{"formula": "CuTi2Sb3", "sg": "#115", "xc": "WC", "volume of the conventional unit cell (Z = 1) [Å³]": 115.1, "volume per atom [Å³]": 19.19}
{"formula": "HfPS", "sg": "P4/nmm", "xc": "optB86b-vdW", "volume of the conventional unit cell (6 atoms) [Å³]": 98.77, "volume per atom [Å³]": 16.46}
{"formula": "MgCo3Al2", "sg": "#123", "xc": "GGA-PBEsol", "volume of the conventional unit cell [Å³]": 71.30, "number of formula units Z": 1}
{"formula": "In2NP", "sg": "#156", "xc": "r²SCAN+SOC", "volume of the conventional unit cell (Z = 3) [Å³]": 243.8}
{"formula": "Na2InGaH4", "sg": "Amm2", "xc": "PBEsol+D3", "volume of the conventional unit cell [Å³]": 247.4, "number of formula units Z": 2}
{"formula": "Li6ZrSn", "sg": "Amm2", "xc": "r²SCAN", "volume of the conventional unit cell [Å³]": 316.6, "number of formula units Z": 2}
{"formula": "Cu3Au-type Pt3Mn", "xc": "MS2", "volume of the conventional unit cell (4 atoms) [Å³]": 58.34}
{"formula": "Li2NaAs", "sg": "#225", "xc": "SevenNet-0 (machine-learned potential)", "volume of the conventional unit cell (16 atoms) [Å³]": 271.2, "volume per atom [Å³]": 16.95}
{"formula": "Ti4Ga3Al", "sg": "#47", "xc": "MACE-MPA-0 (machine-learned potential)", "volume of the conventional unit cell [Å³]": 126.3, "number of atoms in the cell": 8, "volume per atom [Å³]": 15.78}
{"formula": "Na2Ga2OSe3", "sg": "#5", "xc": "HISS", "volume of the conventional unit cell [Å³]": 355.4, "number of formula units Z": 2, "volume per atom [Å³]": 22.21}
{"formula": "Zn2Sn3O8", "sg": "#12", "xc": "GGA-PBEsol", "volume of the conventional unit cell (Z = 2) [Å³]": 323.2}
{"formula": "Hf2N2Se", "sg": "#71", "xc": "r²SCAN+rVV10", "volume of the conventional unit cell (Z = 2) [Å³]": 173.3}
{"formula": "Pt2AlGaGe2", "sg": "P-4m2", "xc": "r²SCAN", "volume of the conventional unit cell [Å³]": 105.1, "number of atoms in the cell": 6, "volume per atom [Å³]": 17.52}
{"formula": "carbon disulfide", "sg": "#64", "xc": "PET-OMat-S+D3(BJ) (machine-learned potential)", "volume of the conventional unit cell (Z = 4) [Å³]": 308.0}
{"formula": "HfZr2S6", "sg": "#162", "xc": "LDA", "volume of the conventional unit cell (9 atoms) [Å³]": 185.3}
{"formula": "YBiO4", "sg": "#141", "xc": "GGA-PBEsol", "volume of the conventional unit cell [Å³]": 369.5, "number of formula units Z": 4}